Simulation summary

ThTlLiSe3 [Cmcm]
functional: r²SCAN
volume of the conventional unit cell: 685.9 Å³
number of formula units Z: 4
volume per atom: 28.58 Å³